Compound	Space group	Theory	Result
rhombohedral In<sub>3</sub>CdCs<sub>3</sub>Br<sub>8</sub>	#166	r2SCAN+rVV10	Cs 5p orbital occupancy per atom 6.0; VBM-referenced center of mass of the occupied Cs 5p partial DOS -7.82 eV; Cd 4d orbital occupancy per atom 10; VBM-referenced center of mass of the occupied Cd 4d partial DOS -7.94 eV; In 5s orbital occupancy per atom 1.9; VBM-referenced center of mass of the occupied In 5s partial DOS -2.37 eV
VFeAs2	Pmc2_1	r2SCAN	V 3d orbital occupancy per atom 3.9; centre of gravity of the occupied V 3d states with respect to the Fermi energy -1.97 eV; Fe 3d orbital occupancy per atom 6.7; centre of gravity of the occupied Fe 3d states with respect to the Fermi energy -2.84 eV; As 4s orbital occupancy per atom 1.7; centre of gravity of the occupied As 4s states with respect to the Fermi energy -11.60 eV
tetragonal AlSmSrO<sub>4</sub>	#107	r2SCAN	Sm 5d orbital occupancy per atom 1.3; VBM-referenced center of mass of the occupied Sm 5d partial DOS -2.25 eV; Al 3p orbital occupancy per atom 0.6; VBM-referenced center of mass of the occupied Al 3p partial DOS -3.58 eV; O 2p orbital occupancy per atom 5.1; VBM-referenced center of mass of the occupied O 2p partial DOS -1.83 eV
rhombohedral AuAgPd<sub>2</sub>Sc<sub>4</sub>	#166	r2SCAN	Au 5d orbital occupancy per atom 9.6; centre of gravity of the occupied Au 5d states with respect to the Fermi energy -5.49 eV
rhombohedral Ir<sub>8</sub>ScY<sub>3</sub>	#160	r2SCAN	Y 4d orbital occupancy per atom 2.1; centre of gravity of the occupied Y 4d states with respect to the Fermi energy -3.00 eV; Sc 3d orbital occupancy per atom 1.7; centre of gravity of the occupied Sc 3d states with respect to the Fermi energy -2.50 eV; Ir 5d orbital occupancy per atom 8.0; centre of gravity of the occupied Ir 5d states with respect to the Fermi energy -3.11 eV
tetragonal Sn<sub>2</sub>Ni<sub>9</sub>Ti	#123	r2SCAN	Sn 5p orbital occupancy per atom 3.0; centre of gravity of the occupied Sn 5p states with respect to the Fermi energy -4.61 eV
tetragonal Ru<sub>4</sub>ThB<sub>4</sub>	#142	r2SCAN	B 2p orbital occupancy per atom 2.3; centre of gravity of the occupied B 2p states with respect to the Fermi energy -4.17 eV
orthorhombic RhPtAgO<sub>4</sub>	#74	r2SCAN	O 2p orbital occupancy per atom 4.9; VBM-referenced center of mass of the occupied O 2p partial DOS -4.93 eV
hexagonal Ga<sub>2</sub>CuMg<sub>3</sub>Gd<sub>3</sub>	#189	r2SCAN	Ga 4s orbital occupancy per atom 1.3; centre of gravity of the occupied Ga 4s states with respect to the Fermi energy -6.04 eV; Ga 4p orbital occupancy per atom 2.8; centre of gravity of the occupied Ga 4p states with respect to the Fermi energy -1.44 eV
hexagonal Sn<sub>2</sub>Co<sub>3</sub>Y	#191	r2SCAN	Y 4d orbital occupancy per atom 2.2; centre of gravity of the occupied Y 4d states with respect to the Fermi energy -2.13 eV; Co 3d orbital occupancy per atom 7.9; centre of gravity of the occupied Co 3d states with respect to the Fermi energy -2.05 eV; Sn 5s orbital occupancy per atom 1.3; centre of gravity of the occupied Sn 5s states with respect to the Fermi energy -8.42 eV
tetragonal Ru<sub>5</sub>MnSc<sub>2</sub>B<sub>2</sub>	#127	r2SCAN	B 2p orbital occupancy per atom 2.4; centre of gravity of the occupied B 2p states with respect to the Fermi energy -3.95 eV
Ti4N3	I4/mmm	r2SCAN	Ti 3d orbital occupancy per atom 2.6; centre of gravity of the occupied Ti 3d states with respect to the Fermi energy -2.93 eV; N 2p orbital occupancy per atom 4.2; centre of gravity of the occupied N 2p states with respect to the Fermi energy -5.40 eV